Calculated properties

HSE06+BSE run on F₆LiRb₂Sc (space group Fm3̄m), same cell size and shape as Rb₂LiGaF₆ finished: lowest direct exciton binding energy = 3.036 eV, lowest optically allowed excitonic transition energy = 6.755 eV, RI at 589 nm (incl. excitons) = 1.582
HSE06+BSE run on carbon disulfide (space group P4₂/mnm) finished: lowest direct exciton binding energy = 2.871 eV, lowest optically allowed excitonic transition energy = 3.224 eV
HSE06+BSE run on M-YTaO4 (space group C2/c) finished: lowest direct exciton binding energy = 0.867 eV, lowest optically allowed excitonic transition energy = 5.319 eV, RI at 589 nm (incl. excitons) = 2.159
HSE06+BSE run on h-boron nitride finished: lowest direct exciton binding energy = 0.850 eV, lowest optically allowed excitonic transition energy = 5.195 eV, RI at 589 nm (incl. excitons) = 2.187 [experiment: exciton binding energy 149 meV (hBN, single crystal, optical absorption and cathodoluminescence), refractive index 1.8 (hexagonal (graphite-like), 300 K, infrared)]
HSE06+BSE run on LaAlF6 (space group Fm-3m) (remark: doubtful) finished: lowest direct exciton binding energy = 2.871 eV, lowest optically allowed excitonic transition energy = 6.571 eV, RI at 589 nm (incl. excitons) = 1.417
HSE06+BSE run on HZO (space group Cmmm), +1% (100) biaxial strain finished: lowest direct exciton binding energy = 0.436 eV, RI at 589 nm (incl. excitons) = 2.216
HSE06+BSE run on AgAl₄Li₃O₈ (space group R3̄m) finished: lowest direct exciton binding energy = 1.111 eV, lowest optically allowed excitonic transition energy = 4.779 eV, RI at 589 nm (incl. excitons) = 1.880
HSE06+BSE run on barium aluminum niobate (space group Fm3̄m), -1% (111) biaxial strain finished: lowest direct exciton binding energy = 0.753 eV, RI at 589 nm (incl. excitons) = 2.252
HSE06+BSE run on Br₂FY (space group P6₃/mmc), freestanding sheet, 1-layer-thick film finished: lowest direct exciton binding energy = 1.438 eV, lowest optically allowed excitonic transition energy = 3.781 eV
HSE06+BSE run on LaFBr2 (space group P63/mmc), on the lattice of LaFI2 (remark: doubtful) finished: lowest direct exciton binding energy = 1.622 eV, lowest optically allowed excitonic transition energy = 3.853 eV, RI at 589 nm (incl. excitons) = 1.844
HSE06+BSE run on lanthanum yttrium oxide (space group R3̄) (remark: doubtful) finished: lowest direct exciton binding energy = 0.639 eV, lowest optically allowed excitonic transition energy = 5.216 eV, RI at 589 nm (incl. excitons) = 2.085
HSE06+BSE run on CsKSeF6 (space group P312) finished: lowest direct exciton binding energy = 2.453 eV, lowest optically allowed excitonic transition energy = 3.409 eV, strong-absorption edge at α = 10 × 10⁴ cm⁻¹ = 3.337 eV, reflectance (589 nm) = 5.201 %, index of refraction at 589 nm = 1.591
HSE06+BSE run on O₃Sr (space group Aea2), +1.5% shear, axes [100] and [010] finished: lowest direct exciton binding energy = 2.556 eV
HSE06+BSE run on Ca2LaTaO6 (space group R-3), +1.6% biaxial strain in the (0001) plane (remark: doubtful) finished: lowest direct exciton binding energy = 0.699 eV, lowest optically allowed excitonic transition energy = 4.507 eV, RI at 589 nm (incl. excitons) = 2.154
HSE06+BSE run on K4SeSO6 (space group P3m1), -3% biaxial strain in the (0001) plane, other dimensions held finished: lowest direct exciton binding energy = 2.028 eV, lowest optically allowed excitonic transition energy = 4.242 eV, RI at 589 nm (incl. excitons) = 1.746
HSE06+BSE run on C₄H₁₂F₄O₂Se₂Pb₂ (space group P1̄), under 4.5 GPa pressure finished: lowest direct exciton binding energy = 1.073 eV, lowest optically allowed excitonic transition energy = 4.064 eV, RI at 589 nm (incl. excitons) = 2.016
G0W0+BSE run on CClN (space group Pmmn) finished: lowest direct exciton binding energy = 3.717 eV, lowest optically allowed excitonic transition energy = 6.865 eV, RI at 589 nm (incl. excitons) = 1.578
G0W0+BSE run on SrO2 (space group Cmcm), +1.5% uniaxial strain along [001] finished: lowest direct exciton binding energy = 2.509 eV, RI at 589 nm (incl. excitons) = 1.655
HSE06+BSE run on geikielite (MgTiO3) (space group R-3) finished: lowest direct exciton binding energy = 0.923 eV, lowest optically allowed excitonic transition energy = 4.361 eV, RI at 589 nm (incl. excitons) = 2.237 [experiment: refractive index 2.19 (geikielite (hexagonal), mean index)]
HSE06+BSE run on SiHF3 (space group Cmc21), at 3 GPa finished: lowest direct exciton binding energy = 2.696 eV, lowest optically allowed excitonic transition energy = 7.638 eV, RI at 589 nm (incl. excitons) = 1.489
HSE06+BSE run on C₂H₉N₄O₄P (space group Cc) finished: lowest direct exciton binding energy = 2.760 eV, lowest optically allowed excitonic transition energy = 5.030 eV, RI at 589 nm (incl. excitons) = 1.701
HSE06+BSE run on Br₄LiY (space group P2/m) finished: lowest direct exciton binding energy = 0.804 eV, RI at 589 nm (incl. excitons) = 2.024
HSE06+BSE run on CaF₈Mg₃ (space group Immm) (remark: doubtful: differences from other cells or methods may come from unequal k-meshes, smearings or other settings) finished: lowest direct exciton binding energy = 1.738 eV, lowest optically allowed excitonic transition energy = 7.655 eV
HSE06+BSE run on SrBiF5 (space group Immm) finished: lowest direct exciton binding energy = 1.535 eV, lowest optically allowed excitonic transition energy = 3.780 eV, RI at 589 nm (incl. excitons) = 1.703